Computed values

According to r2SCAN meta-GGA, a (0001)-oriented Ru$_3$Pt surface (No. 187) has a DFT-r2SCAN H$_2$O adsorption energy of -0.58 eV, a DFT-r2SCAN NH$_3$ adsorption energy of -1.07 eV and a r²SCAN relative adsorption energy ΔΔE_ads(H$_2$O − NH$_3$) of 0.493 eV.
At the r2SCAN meta-GGA level, Sr$_2$ZnAl$_4$Si$_3$ (No. 115) shows a nearest-neighbour bond length d(Al–Si) of 2.56 Å, a nearest-neighbour bond length d(Zn–Al) of 2.58 Å and a nearest-neighbour bond length d(Sr–Zn) of 3.32 Å.